MACE-MPA-0 (machine-learned potential) predicts that HfTi2Pt9 (#164) has a S-wave velocity of the polycrystalline material of 2.452 km s⁻¹ and a Debye temperature (elastic) of 326.2 K.
r2SCAN meta-GGA gives ordered GaAs0.5Sb0.5 (#156) (+2.4% axial strain in the [11-20] direction) a minimum optical phonon frequency ω_min at the Γ point (imaginary modes negative) of 40.03 cm⁻¹.
revPBE0 gives ordered W0.5Mo0.5O3 (#160) a bulk modulus K of 120 GPa.
r2SCAN meta-GGA gives CsBrO3 (#160) (remark: without LO-TO splitting) an ω_max(Γ) of 802 cm⁻¹.
r²SCAN+rVV10 predicts that Mg2HgCdSe4 (#121) has a mean on-site force constant Φ_ii of Mg of 97 N/m, a mean on-site force constant Φ_ii of Hg of 70 N/m, a mean on-site force constant Φ_ii of Cd of 91 N/m and a mean on-site force constant Φ_ii of Se of 114 N/m.
HSE06 + spin-orbit coupling predicts that p-type carriers in ordered MgSe0.75S0.25 (#31) has an absolute Seebeck coefficient S(T = 300 K) at doping level N = 1e+18 cm⁻³ of 560 μV/K, an absolute Seebeck coefficient S(T = 300 K) at doping level N = 1e+19 cm⁻³ of 365 μV/K, an absolute Seebeck coefficient S(T = 300 K) at doping level N = 1e+20 cm⁻³ of 192 μV/K and an absolute Seebeck coefficient S(T = 300 K) at doping level N = 1e+21 cm⁻³ of 64 μV/K.
r2SCAN meta-GGA predicts that V3C (#59) has a formation energy per atom of -0.37 eV atom⁻¹.
DFT (PBEsol) gives MgMnGe (#129) an electrical resistivity at 300 K of 89.0 μΩ·cm.